{"formula": "Zr3Nb2Ge3B", "sg": "Cmcm, orthorhombic", "xc": "r²SCAN", "density [g/cm³]": 7.53, "energy above competing phases [meV/atom]": 114, "cohesive energy [eV/atom]": 6.07, "states at Fermi level [per eV per atom]": 0.36}
{"formula": "LaHg2", "sg": "P6/mmm, hexagonal", "xc": "r²SCAN", "density [g/cm³]": 11.26, "cohesive energy [eV/atom]": 2.20, "states at Fermi level [per eV per atom]": 0.70}
{"formula": "AlTa3O8", "sg": "Cmmm", "xc": "r²SCAN", "density [g/cm³]": 8.80, "energy above competing phases [meV/atom]": 38, "cohesive energy [eV/atom]": 7.19}
{"formula": "Li8Cu3Sb4", "sg": "P-43m", "xc": "r²SCAN", "density [g/cm³]": 4.91, "energy above competing phases [meV/atom]": 39, "cohesive energy [eV/atom]": 2.79, "states at Fermi level [per eV per atom]": 0.16}